DFT results

Task: estimate the r²SCAN result for CoPd5Ge3 (space group Amm2).
Answer: volume 14.7 Å³/atom